Compound	Space group	Case	Method	Remark	Result
Sr₃GaN₃	P6₃/m	Ga-on-Sr antisite defect	r²SCAN with HSE06 band edges	further charges may be stable	no. of unpaired electrons for defect charge +1 0.00; no. of unpaired electrons for defect charge 0 1
ScAlTeO₆	P3̄1c	substitutional Ce on the Sc site	r²SCAN with HSE06 band edges	-	no. of unpaired electrons for defect charge +1 0.00; no. of unpaired electrons for defect charge 0 1; no. of unpaired electrons for defect charge -1 0.00; no. of unpaired electrons for defect charge -2 1
ordered Hg₀.₂₅Cd₀.₇₅Te	P4̄m2	Te-on-Cd antisite defect, Wyckoff 2f, x = 0.5, y = 0.5, z = 0.25	r²SCAN+rVV10 with HSE06 band edges	further charges may be stable	no. of unpaired electrons for defect charge +2 0.00; no. of unpaired electrons for defect charge +1 1; no. of unpaired electrons for defect charge 0 0.00; no. of unpaired electrons for defect charge -2 0.00
CsBiF₆ (cesium hexafluorobismuthate)	R3̄	substitutional Sn on the Bi site	r²SCAN with HSE06 band edges	further charges may be stable	no. of unpaired electrons for defect charge 0 1; no. of unpaired electrons for defect charge -1 0.00
CsLiHgS2	Cmme	Cs vacancy	r²SCAN+rVV10 with HSE06 band edges	further charges may be stable	no. of unpaired electrons for defect charge 0 1; no. of unpaired electrons for defect charge -1 0.00
SrWO₄ (strontium tungstate)	P4/nbm	substitutional C on the O site	r²SCAN with HSE06 band edges	-	no. of unpaired electrons for defect charge +4 0.00; no. of unpaired electrons for defect charge +3 1; no. of unpaired electrons for defect charge +2 0.00; no. of unpaired electrons for defect charge +1 1; no. of unpaired electrons for defect charge 0 0.00; no. of unpaired electrons for defect charge -1 1
Cu₂O₃ (copper(III) oxide)	Fdd2	substitutional N on the O site, 16b (0.02, 0.33, 0.12)	r²SCAN with HSE06 band edges	-	no. of unpaired electrons for defect charge +1 0.00; no. of unpaired electrons for defect charge 0 1
α-dibismuth trimolybdenum dodecaoxide	-	Bi self-interstitial	r²SCAN with HSE06 band edges	further charges may be stable	no. of unpaired electrons for defect charge +3 0.00; no. of unpaired electrons for defect charge +2 1; no. of unpaired electrons for defect charge +1 0.00
Cu₂CdGeTe₂Se₂	C2	substitutional vanadium on the Cu site	r²SCAN+rVV10 with HSE06 band edges	further charges may be stable	no. of unpaired electrons for defect charge +2 2; no. of unpaired electrons for defect charge +1 3
Li2ScIO6	R3	Sc vacancy	r²SCAN with HSE06 band edges	-	no. of unpaired electrons for defect charge +3 0.00; no. of unpaired electrons for defect charge +2 1; no. of unpaired electrons for defect charge +1 0.00; no. of unpaired electrons for defect charge -2 1; no. of unpaired electrons for defect charge -3 0.00
Bi4Ge3O12	I-43d	Ge vacancy	r²SCAN with HSE06 band edges	-	no. of unpaired electrons for defect charge -4 0.00
MgTi₂O₂(PO₄)₂	P2₁/c	Mg self-interstitial	r²SCAN with HSE06 band edges	further charges may be stable	no. of unpaired electrons for defect charge +2 0.00; no. of unpaired electrons for defect charge +1 1
Ag₂SnSe₂S	Cmc2₁	S vacancy	r²SCAN+rVV10 with HSE06 band edges	-	no. of unpaired electrons for defect charge 0 0.00; no. of unpaired electrons for defect charge -1 1
ScAsS₃	Pnma	As-on-S antisite defect, crystallographic site 4c, frac. coords. [0.3, 0.25, 0.21]	r²SCAN+rVV10 with HSE06 band edges	-	no. of unpaired electrons for defect charge +1 0.00; no. of unpaired electrons for defect charge 0 1; no. of unpaired electrons for defect charge -1 0.00
Bi4O7	P-1	C on O's site, site 2i at 0.11 0.91 0.77	r²SCAN with HSE06 band edges	further charges may be stable	no. of unpaired electrons for defect charge +2 0.00; no. of unpaired electrons for defect charge +1 1; no. of unpaired electrons for defect charge 0 0.00
ZnAl₁₀O₁₆	R3m	substitutional Si on the Al site, site 3a: 0 0 0.31	r²SCAN with HSE06 band edges	further charges may be stable	no. of unpaired electrons for defect charge +1 0.00; no. of unpaired electrons for defect charge 0 1